Computed values

When Au1 Ga3 O6 (P2/m) is calculated with r2SCAN+rVV10, the magnetic moment per formula unit is 0.00 μB.

When B1 Hf1 Os2 (Pnma) is calculated with r2SCAN, the magnetic moment per formula unit is 0.00 μB.

We ran r2SCAN+rVV10 on Au1 Bi2 Cu1 K4 (C2/m) and found that its magnetic moment per formula unit is 0.00 μB.

When Ni2 Rh1 Sc1 (P4/mmm) is calculated with PBEsol, the magnetic moment per formula unit is 0.68 μB.

We ran r2SCAN on Ag2 Cu2 F7 (Fd-3m) and found that its magnetic moment per formula unit is 3.00 μB.

We ran r2SCAN on Fe1 Sc2 (C2/m) and found that its magnetic moment per formula unit is 0.00 μB.

When Cu1 Fe2 Hf5 (Cm) is calculated with r2SCAN (remark: the magnetic order is undecided), the magnetic moment per formula unit is 3.3 μB.

When ZrNi7 (P-6m2) is calculated with GAM (remark: another spin order may be lower), the magnetic moment per formula unit is 1.90 μB.

We ran r2SCAN+rVV10 on B2 Ba1 Be1 O5 (C2) and found that its magnetic moment per formula unit is 0.00 μB.

We ran r2SCAN+rVV10 on Cu3Au-type MnPt₃ and found that its magnetic moment per formula unit is 4.63 μB.

We ran HSE06 on Cu2CdGeO4 (Pmn21) and found that its magnetic moment per formula unit is 0.00 μB.

When Al1 Ga1 Ir2 Mn2 Ti2 (P-4m2) is calculated with PBEsol (remark: another spin order may be lower), the magnetic moment per formula unit is 1.86 μB.